[r2SCAN+rVV10] europium indium bromide EuInBr3 (space group Cmcm): m*h,a = 16 mₑ, c-axis hole mass mh,c = 27 mₑ
[GW (G0W0 from r2SCAN)] TiGeTe6 (space group C2/m): calculated lowest direct bandgap = 0.82 eV, quasiparticle residue at the top of the valence band = 0.74, quasiparticle renormalization factor Z at the CBM = 0.74, calculated electronic band gap Eg with SOC included = 0.59 eV, calculated lowest direct energy gap with spin–orbit effects = 0.71 eV
[DFT-r2SCAN] MnLaSbO (space group P4/nmm): Curie–Weiss temperature = -2070 K
[DFT-r2SCAN] intermetallic Pd3AgAu (space group C2/m): palladium 4d occupation number per atom = 9.4, palladium 4d band centre (filled states only, Fermi level at zero) = -2.09 eV, silver 4d occupation number per atom = 9.8, silver 4d band centre (filled states only, Fermi level at zero) = -4.20 eV, gold 5d occupation number per atom = 9.7, gold 5d band centre (filled states only, Fermi level at zero) = -3.94 eV
[DFT-r2SCAN] Ca5Ag4Al (space group P4/mmm): absorption cross section per unit volume of a small sphere in water from 400 to 700 nm = 38 μm²/μm³, absorption cross section per unit volume of a small sphere in water from 700 to 1350 nm = 6.5 μm²/μm³
[DFT-r2SCAN] thallium silver copper fluoride TlAgCu2F8 (space group I422): shortest Cu–F distance = 1.89 angstrom, shortest Tl–F distance = 2.28 angstrom, shortest Ag–F distance = 2.48 angstrom
[DFT-r2SCAN] zinc cobalt iridium sulfide Zn2Co3IrS8 (space group P-43m), (1 1 0)-oriented surface, without spin polarization (remark: may be polar): surface energy γ = 1.08 J m-2
[DFT-r2SCAN] thorium indium tin antimonide ThInSnSb (space group P2_1/m): bulk elastic modulus = 65 GPa
[DFT-r2SCAN] intermetallic Ba5Y (space group P4/mmm): average volume per atom = 59.6 A^3/atom
[DFT-r2SCAN] SnSc4AsSe2 (space group P2/m): shear modulus = 49.4 GPa, Young's modulus of elasticity = 123 GPa, Poisson's ratio σ = 0.24, theoretical density = 5.06 g/cm^3, incompressibility K = 78.3 GPa, universal anisotropy = 0.51
[DFT-r2SCAN] zirconium iron nickel silicide ZrFeNiSi2 (space group I-4m2): imaginary part of the interband dielectric function at 3 eV = 12, imaginary part of the interband dielectric function at 5 eV = 9.2
[DFT-r2SCAN] neptunium sulfide Np3S5 (space group Pnma): net magnetic moment μ = 1.38 μB per atom
[DFT-r2SCAN] intermetallic CaAg4In (space group F-43m): Re(ε) at 633 nm = -18, absorptive part ε2 of the complex permittivity for 633 nm light = 25
[DFT-r2SCAN] strontium yttrium fluoride SrYF5 (space group C2/c): calculated energy gap = 8.04 eV
[r2SCAN+rVV10] Ba2Ag4Bi3Sb (space group P-4m2): bulk resistivity times mean free path along the axis where the product is largest = 82.7 ×10⁻¹⁶ Ω m²
[r2SCAN+rVV10] Rb2CdTiS4 (space group Pmmn): energy above the ground-state hull = 83 meV per atom, energy of cohesion = 3.85 eV atom⁻¹, theoretical density = 3.20 g/cm^3
[r2SCAN+rVV10] Fm-3m Pd(110)/Fm-3m Mg2Si(111): minimum distance across the interface d_min = 2.33 angstrom, interfacial dipole = 1.68 eV
[DFT (LDA)] tantalum niobium nitride TaNb5N6 (space group P-62m): DOS near EF (about ±0.4 eV) = 0.208 states/eV per atom
[r2SCAN+rVV10] C11H20N2O3 (space group P1): elastic constant C44 = 10.3 GPa, elastic constant C55 = 5.6 GPa, elastic constant C66 = 10.7 GPa, elastic constant C14 = -0.8 GPa, elastic constant C15 = -0.9 GPa, elastic constant C16 = -2.6 GPa
[r2SCAN + spin-orbit coupling] copper tantalum oxide CuTaO3 (space group R-3) (remark: The undoped crystal's own electrons and holes change the coefficient by 10 μV/K or more up to 10¹⁸ per cm³ at 900 K, and the second set's often at heavier doping and lower temperature too. Those values hang on the gap, and on giving electrons and holes the same relaxation time. r2SCAN usually makes a gap too narrow. HSE06 gives these bands a gap of 2.93 eV; The holes are so heavy that they may hop rather than move in bands, which the calculation assumes): S (undoped, τ ∝ 1/DOS, 900 K) = -867 uV/K
[r2SCAN+rVV10] silver titanium telluride AgTi4Te8 (space group F-43m): largest local spin moment inside an integration sphere = 0.32 μ_B
[r2SCAN+rVV10 with HSE06 band edges] BN/PtSSe vdW heterojunction: CBM of the top layer relative to the bottom layer = 2.81 eV
[HSEsol] intermetallic Mn3Co2PtNi2 (space group Fmm2), -2.4% biaxial strain parallel to (001) (remark: doubtful: the run may have ended in a false, metastable or unconverged electronic or spin state): DOS near EF (about ±0.4 eV) = 0.309 states/eV per atom, max. atomic spin moment ms = 3.929 μ_B
[r2SCAN+U shifted to the HSE06 gap] CrGeNbO6 (space group P4_2nm): RI at 589 nm (polarization ⊥ c) = 2.22, real part of the refractive index for E ∥ c at 589 nm = 2.37